Computed values

Task: estimate the r2SCAN result for La7Ca2 (#162).
Answer: energy above the convex hull 20 meV per atom, cohesive energy per atom 3.50 eV per atom, DOS(EF) 0.97 per eV per atom, Sommerfeld constant without mass enhancement 20.70 mJ/(mol K²) and theoretical density 4.86 g/cm^3

Q: What does r2SCAN+rVV10 give for Hg2Ag2I3 (#12)?
A: The energy above the convex hull is 106 meV per atom, the cohesive energy per atom is 1.88 eV per atom, the DOS(EF) is 0.12 per eV per atom, the Sommerfeld constant without mass enhancement is 1.96 mJ/(mol K²), the theoretical density is 6.72 g/cm^3 and the ΔHf (incl. SOC) is -0.122 eV per atom.